Calculated properties

Crystal & Space group & Method & Result \\
\hline
MoRhPt2 & Pmm2 & DFT (r2SCAN) & V$_{zz}$ at the Mo nucleus 4.04 ×10²¹ V/m²; unsigned quadrupole coupling constant (QCC) of Mo 2.15 MHz; highest nuclear quadrupole resonance frequency of molybdenum 0.594 MHz; V$_{zz}$ at the Rh nucleus 1.43 ×10²¹ V/m² \\
tetragonal Ag$_2$MnGeS$_4$ & I$\bar{4}$2m, #121 & DFT (r2SCAN) & V$_{zz}$ at the Ge nucleus 0.63 ×10²¹ V/m²; Ge quadrupolar asymmetry parameter η$_Q$ 0.10; unsigned quadrupole coupling constant (QCC) of Ge 2.98 MHz; highest nuclear quadrupole resonance frequency of germanium 0.496 MHz; V$_{zz}$ at the S nucleus 13.7 ×10²¹ V/m²; S quadrupolar asymmetry parameter η$_Q$ 0.24 \\
monoclinic Ba$_2$SrPbSe$_4$ & P2/m, #10 & r²SCAN+rVV10 & V$_{zz}$ at the Sr nucleus 0.99 ×10²¹ V/m²; Sr quadrupolar asymmetry parameter η$_Q$ 0.04; unsigned quadrupole coupling constant (QCC) of Sr 7.34 MHz; highest nuclear quadrupole resonance frequency of strontium 1.22 MHz; V$_{zz}$ at the Pb nucleus 0.70 ×10²¹ V/m²; Pb quadrupolar asymmetry parameter η$_Q$ 0.03 \\
C15H11N3O4S & P21 & r²SCAN+rVV10 & V$_{zz}$ at the S nucleus 4.05 ×10²¹ V/m²; S quadrupolar asymmetry parameter η$_Q$ 0.13; unsigned quadrupole coupling constant (QCC) of S 6.79 MHz; highest nuclear quadrupole resonance frequency of sulfur 3.41 MHz \\
monoclinic Y$_3$RhAg & C2/m, #12 & DFT (r2SCAN) & V$_{zz}$ at the Rh nucleus -6.93 ×10²¹ V/m²; Rh quadrupolar asymmetry parameter η$_Q$ 0.97; V$_{zz}$ at the Ag nucleus 2.06 ×10²¹ V/m²; Ag quadrupolar asymmetry parameter η$_Q$ 0.89 \\
orthorhombic Sr$_2$Au$_3$Sn & Imm2, #44 & DFT (r2SCAN) & V$_{zz}$ at the Sn nucleus 5.84 ×10²¹ V/m²; Sn quadrupolar asymmetry parameter η$_Q$ 0.02 \\
cubic FeNi$_7$ & Fm$\bar{3}$m, #225 & DFT (r2SCAN) & V$_{zz}$ at the Fe nucleus 0.00 ×10²¹ V/m² \\
tetragonal Co$_5$GaAl$_2$B$_2$ & P4/mbm, #127 & DFT (r2SCAN) & V$_{zz}$ at the Ga nucleus 1.66 ×10²¹ V/m²; Ga quadrupolar asymmetry parameter η$_Q$ 0.00; unsigned quadrupole coupling constant (QCC) of Ga 6.88 MHz; highest nuclear quadrupole resonance frequency of gallium 3.44 MHz; V$_{zz}$ at the Al nucleus 1.03 ×10²¹ V/m²; Al quadrupolar asymmetry parameter η$_Q$ 0.62 \\
YCu4As2 & P42/mnm & DFT (r2SCAN) & V$_{zz}$ at the As nucleus 9.41 ×10²¹ V/m²; As quadrupolar asymmetry parameter η$_Q$ 0.96; unsigned quadrupole coupling constant (QCC) of As 70.8 MHz; highest nuclear quadrupole resonance frequency of arsenic 40.5 MHz \\
tetragonal ZrBi & P4/nmm, #129 & r²SCAN+rVV10 & V$_{zz}$ at the Zr nucleus 4.61 ×10²¹ V/m²; Zr quadrupolar asymmetry parameter η$_Q$ 0.00; unsigned quadrupole coupling constant (QCC) of Zr 19.6 MHz; highest nuclear quadrupole resonance frequency of zirconium 5.88 MHz; V$_{zz}$ at the Bi nucleus 0.06 ×10²¹ V/m²; Bi quadrupolar asymmetry parameter η$_Q$ 0.00 \\
rhombohedral NdCdPO & R$\bar{3}$m, #166 & DFT (r2SCAN) & V$_{zz}$ at the Cd nucleus 8.48 ×10²¹ V/m²; Cd quadrupolar asymmetry parameter η$_Q$ 0.00; V$_{zz}$ at the P nucleus 1.55 ×10²¹ V/m²; P quadrupolar asymmetry parameter η$_Q$ 0.00; V$_{zz}$ at the O nucleus -1.95 ×10²¹ V/m²; O quadrupolar asymmetry parameter η$_Q$ 0.00 \\
tetragonal Rb$_2$IF & P4/nmm, #129 & r²SCAN+rVV10 & V$_{zz}$ at the I nucleus -1.41 ×10²¹ V/m²; I quadrupolar asymmetry parameter η$_Q$ 0.00; unsigned quadrupole coupling constant (QCC) of I 23.4 MHz; highest nuclear quadrupole resonance frequency of iodine 7.03 MHz; V$_{zz}$ at the F nucleus -0.39 ×10²¹ V/m²; F quadrupolar asymmetry parameter η$_Q$ 0.00 \\
hexagonal Hf$_3$NiAu$_2$Zn$_3$ & P$\bar{6}$2m, #189 & DFT (r2SCAN) & V$_{zz}$ at the Ni nucleus 0.44 ×10²¹ V/m²; Ni quadrupolar asymmetry parameter η$_Q$ 0.00 \\
tetragonal Fe$_2$NiGa & I4/mmm, #139 & DFT (r2SCAN) & V$_{zz}$ at the Ga nucleus -2.42 ×10²¹ V/m²; Ga quadrupolar asymmetry parameter η$_Q$ 0.00; unsigned quadrupole coupling constant (QCC) of Ga 9.99 MHz; highest nuclear quadrupole resonance frequency of gallium 4.99 MHz \\
monoclinic RbTlSn$_2$Br$_6$ & C2/c, #15 & r²SCAN+rVV10 & V$_{zz}$ at the Sn nucleus -13.8 ×10²¹ V/m²; Sn quadrupolar asymmetry parameter η$_Q$ 0.15 \\
hexagonal Rb$_3$K$_3$Te$_2$S$_4$ & P$\bar{6}$2m, #189 & r²SCAN+rVV10 & V$_{zz}$ at the Rb nucleus 1.82 ×10²¹ V/m²; Rb quadrupolar asymmetry parameter η$_Q$ 0.96; unsigned quadrupole coupling constant (QCC) of Rb 5.87 MHz; highest nuclear quadrupole resonance frequency of rubidium 3.36 MHz; V$_{zz}$ at the K nucleus -1.02 ×10²¹ V/m²; K quadrupolar asymmetry parameter η$_Q$ 0.20 \\